1. TlGdBeF6 [#11]: HSE06 calculated minimum direct energy gap 6.90 eV, calculated energy gap including spin-orbit interaction 6.59 eV
2. KAg4Te3 [#123]: r²SCAN B0 31 GPa
3. glassy Si2N2O, vacant O site (Va_{O}): HSE06 (remark: this method failed its lab check in oxides; a learned potential made the glass) σ of ε(+2/+1) − E_VBM over sites 0.90 eV, σ of ε(+1/0) − E_VBM over sites 0.62 eV, σ of ε(+2/0) − E_VBM over sites 0.65 eV
4. AgCr3O9 [#20]: r2SCAN+U average Bader volume of Ag 18.5 Å3, average Bader volume of Cr 7.7 Å3, average Bader volume of O 17.0 Å3
5. ScWMo [#74]: r²SCAN DOS(EF) (with SOC) 1.04 per eV per atom
6. VMoC [#157]: PET-OMat-S (machine-learned potential) C44 145.3 GPa, Poisson's ratio νH in the Hill approximation 0.292, polycrystalline longitudinal sound velocity 7.615 km/s, isotropic aggregate VS 4.128 km/s, ΘD (elastic) 603.0 K
7. NaTl3Cu4Te2O12 [#12]: r²SCAN me* along b 2.1 m0, effective mass mn* for electrons 2° away from the c axis 2.5 m0, CB effective mass me* at 2° from the a* direction 5.2 m0
8. Ba2Cu2O5 [Pna21], electrons: r2SCAN with spin–orbit coupling (remark: The undoped crystal's own electrons and holes change the coefficient by 10 μV/K or more up to 10¹⁸ per cm³ at 900 K, and the second set's often at heavier doping and lower temperature too. Those values hang on the gap, and on giving electrons and holes the same relaxation time. r2SCAN usually makes a gap too narrow; The electrons are so heavy that they may hop rather than move in bands, which the calculation assumes) peak τ-scaled power factor σS²/τ at room temperature 8.9 ×10¹⁰ W/(m K² s), peak τ-scaled power factor σS²/τ at 600 K 12 ×10¹⁰ W/(m K² s), peak τ-scaled power factor σS²/τ at 900 K 14 ×10¹⁰ W/(m K² s)
9. RbCuSbCl6 [#1]: r2SCAN+U+rVV10 avg. Bader charge (Rb) 0.88 e, avg. Bader charge (Cu) 1.01 e, avg. Bader charge (Sb) 1.69 e, avg. Bader charge (Cl) -0.60 e
10. Cs2CuF6 [#139]: r²SCAN formation energy per atom -2.2 eV per atom
11. MgAl2C2(10-11) grown on SiGe(110): r2SCAN+rVV10 work of separation per unit area 0.98 J/m², shortest interatomic distance across the interface 2.51 Å, potential step due to the interface dipole -1.45 eV
12. wurtz-stannite Li2CdSnS4, F atom occupying a S lattice site (F_{S}), lattice site 2a (0 0.34 0.11), growth environment most favourable for its incorporation: r2SCAN with HSE06 band edges (remark: further charges may be stable) energy of defect formation with the Fermi level at the gap centre 1.35 eV
13. Cs2RbMnCl6 [I4/mmm]: r2SCAN+U+rVV10 splitting between the top valence band and the next same-spin band 0.72 eV, depth of the opposite-spin valence-band top below the VBM 0.73 eV
14. CsTlRuF6 [#44]: HSE06 calculated band gap 2.5 eV
15. BaGeP2 [#122]: r2SCAN+SOC electron effective mass 0.36 m0
16. B11 TiAg(1 0 0) surface, top layer TiAg, then TiAg: r²SCAN mean of the two principal surface stresses (tension positive) 1.9 N/m
17. La2VPt3Si4 [#115]: r²SCAN La-site Vzz 3.58 ×10²¹ V/m², lanthanum electric field gradient (EFG) asymmetry parameter 0.24, La quadrupolar coupling constant CQ (absolute value) 17.8 MHz, highest ν_NQR(La) 3.79 MHz, vanadium electric field gradient (EFG) asymmetry parameter 0.00
18. BiO2(100) grown on ScAl3N4(010) [wurtzite (11-20)]: r2SCAN+rVV10 work of separation per unit area 2.24 J/m², shortest interatomic distance across the interface 1.75 Å, potential step due to the interface dipole -0.418 eV
19. CuCdBr4 [#14]: r2SCAN+U+rVV10 net spin moment 0.0 Bohr magnetons per atom
20. C14 Laves phase CsNa2 [P63/mmc]: r²SCAN electron-phonon resistivity at 300 K 35 μΩ-cm
21. TiW3Fe8 [#156]: r²SCAN elastic constant C11 357 GPa, elastic constant C12 131 GPa, elastic constant C13 118 GPa, elastic constant C33 351 GPa, elastic constant C44 95.1 GPa, elastic constant C14 5.1 GPa
22. Mg2ZnGa [#140]: r²SCAN Ep,mid/Ep,max of the three principal plasma energies 1, flat-surface solar absorptance 15 %, luminous transmittance in daylight (10 nm film) 17 %, −ε′/ε″ (532 nm) 1.90, 532 nm reflectivity 84 %, absolute reflectance anisotropy between polarizations at 532 nm 4 points
23. Tl3I2Cl [C2/c]: r2SCAN+rVV10 shifted to the HSE06 gap index of refraction along b at a wavelength of 589 nm 2.48, nc(589 nm) 2.49, n(589 nm) for E ⊥ bc 2.50
24. Nb2B3(010) on top of GdNbO4(010): r2SCAN+rVV10 with HSE06 band edges (remark: this method failed a lab check: a barrier's change between two metals on one substrate; 4f levels left out) electron barrier height 0.66 eV, hole barrier height 4.52 eV
25. FeMoCoPt [#123], (2+2) SL: WC net spin moment 0.9 Bohr magnetons per atom
26. CrFe2Ni [#119]: r²SCAN PDOS(EF) of chromium 3d orbitals per eV per atom of Cr 0.61, PDOS(EF) of iron 3d orbitals per eV per atom of Fe 0.67, PDOS(EF) of nickel 3d orbitals per eV per atom of Ni 0.35
27. NaMgAsO4 [#82]: WC electron effective mass 0.49 m0
28. AgW19Te6Se32 [#146]: r2SCAN+rVV10 mean atomic volume 24 A^3/atom
29. Nb4CS5 [#12]: r²SCAN C-site Vzz -0.85 ×10²¹ V/m², carbon electric field gradient (EFG) asymmetry parameter 0.75
30. NaGeAs [#160]: vdW-DF Voigt–Reuss–Hill shear modulus 17.56 GPa, VRH-averaged elastic modulus E 43.85 GPa, C11 71.42 GPa, C12 14.61 GPa, C13 14.08 GPa
31. Ba2ZrTiSe6 [#225]: r2SCAN+rVV10 mean atomic volume 27 A^3/atom
32. Hg2Mg4S3Se3 [#156]: SOGGA (remark: without LO-TO splitting) highest Γ-point phonon frequency 378 1/cm